First-principles data

r2SCAN predicts that the V₂Ti₃Ge₃(112̄2) surface (P6₃/mcm) has a work function of 4.17 eV. HSE06 gives Au₂ZrSr (P4/mmm) (remark: without LO-TO splitting) a highest zone-center phonon frequency of 147 cm-1. r2SCAN gives LiLuF4 (I41/amd) a shear modulus of 32 GPa and a Young's modulus of 86 GPa. r2SCAN+rVV10 shifted to the HSE06 gap gives SmNdK₂S₄ (P2/m) a refractive index at long wavelengths of 2.17, an electronic permittivity of 4.73, a refractive index at 589 nm of 2.28, a birefringence at long wavelengths of 0.118, a birefringence at 589 nm of 0.149 and a Abbe number of 14. r2SCAN + spin-orbit coupling gives holes in InPSe3S (P1) a Seebeck coefficient at 600 K (doping 1e+18 per cm³) of 630 μV/K, a Seebeck coefficient at 600 K (doping 1e+19 per cm³) of 434 μV/K, a Seebeck coefficient at 600 K (doping 1e+20 per cm³) of 257 μV/K and a Seebeck coefficient at 600 K (doping 1e+21 per cm³) of 138 μV/K. r2SCAN+rVV10 gives AgFrCl₂ (Cmcm) a nearest neighbours (Ag–Cl) of 2.51 Å and a nearest neighbours (Fr–Cl) of 3.54 Å. r2SCAN's bands fitted to HSE06's (with spin-orbit coupling) predicts that Cu2AuTaTe4 (P-42m) (temperature: 900, bands: hse06, carriers: electrons, doping: 19) has a band gap of the bands used, in HSE06 with spin-orbit coupling of 1.29 eV. HSE06 + spin-orbit coupling gives holes in LiAl(PO4)(OH) (P-1) a Seebeck coefficient at 900 K (doping 1e+18 per cm³) of 829 μV/K, a Seebeck coefficient at 900 K (doping 1e+19 per cm³) of 631 μV/K, a Seebeck coefficient at 900 K (doping 1e+20 per cm³) of 433 μV/K and a Seebeck coefficient at 900 K (doping 1e+21 per cm³) of 235 μV/K. r2SCAN predicts that Pd₃ScCa₂ (P4/mmm) (remark: metallic, and in good metals electrons carry most of the heat) has a bulk over shear modulus of 2.59, a longitudinal sound speed of 4.25 km/s, a transverse sound speed of 2.14 km/s, a mean sound speed of 2.40 km/s, a Debye temperature of 262 K and a minimum lattice thermal conductivity of 0.64 W/(m K). vdW-DF-cx gives a neutral Mg vacancy in Mg3PtPd2Zn3 (P-62m) (27-atom cell, from the pure elements) (remark: doubtful: it includes the strain energy of another functional's geometry) a formation energy of 1.58 eV. HSE06 gives Ir2RhAl3 (Cmmm) a formation energy of -1.23 eV/atom. r2SCAN predicts that CaSeO₃ (P2₁) has an electron mass (along a) of 1.8 m_e, an electron mass (along b) of 4.7 m_e and an electron mass (normal to the ab plane) of 29 m_e. r2SCAN+rVV10 shifted to the HSE06 gap gives MgCaAsI (R3̄m) a refractive index at 589 nm (across c) of 2.55 and a refractive index at 589 nm (along c) of 2.52. HSE06 gives Mn₅TeCl₉ (P2₁2₁2) a computed least direct gap of 1.81 eV. r2SCAN predicts that Al₁₂PtMg₁₆ (Cm) (remark: metallic, and in good metals electrons carry most of the heat) has a bulk over shear modulus of 2.03, a longitudinal sound speed of 5.91 km/s, a transverse sound speed of 3.22 km/s, a mean sound speed of 3.59 km/s, a Debye temperature of 399 K and a minimum lattice thermal conductivity of 0.96 W/(m K). r2SCAN predicts that Co₂La (P6/mmm) has a net magnetic moment of 0.00 μB/atom.